Computed values

r2SCAN+rVV10 predicts that Cs3SrMg2Cl9 (P-3m1) has an effective mass of electrons of 0.41 m0.
r²SCAN gives LaGdGeN2O2 (P3m1) an effective mass of electrons of 0.60 m0.
r²SCAN predicts that ZnCd2Te3 (Cmc2_1) has an effective mass of electrons of 0.10 m0.
r2SCAN+U+rVV10 gives CuFeCl5 (P-1) an effective mass of electrons of 1.70 m0.
r²SCAN gives Ag2ZnO2 (P4_32_12) an effective mass of electrons of 0.45 m0.
r²SCAN gives CuCoHfS4 (Imma) an effective mass of electrons of 0.79 m0.
r2SCAN+rVV10 gives Bi4SnSe7 (P-3m1) an effective mass of electrons of 0.22 m0.
PBEsol gives beta-Zn2P2O7 (C2/m) an effective mass of electrons of 0.41 m0.
r²SCAN predicts that YZnSbO (P4/nmm) has an effective mass of electrons of 0.95 m0.
r2SCAN+rVV10 predicts that NaHg2TcO4 (I-4m2) has an effective mass of electrons of 6.70 m0.
r²SCAN predicts that CaAgF5 (P-1) has an effective mass of electrons of 4.20 m0.
LDA+U predicts that NaLaTl2I6 (R3) (remark: doubtful) has an effective mass of electrons of 8.58 m0.
r²SCAN predicts that Ba4N2HCl (R-3m) has an effective mass of electrons of 0.74 m0.
r2SCAN+D3(BJ) gives Cd2MgZn3Se6 (P1) an effective mass of electrons of 0.13 m0.
r²SCAN predicts that MgV2Co3Sb3 (Cc) has an effective mass of electrons of 2.20 m0.
r2SCAN+rVV10 predicts that Rb2ZrI4Br2 (I4/mmm) has an effective mass of electrons of 1.30 m0.